Calculations on the Zr 3d core level of monoclinic ZrO2 in P21/c (reference: zirconium, in space group 194) with r2SCAN yield a binding energy from the valence band top of 179.62 eV, a binding energy shift of 0.82 eV, an initial state part of the shift of -1.29 eV and a screening part of the shift of 2.11 eV.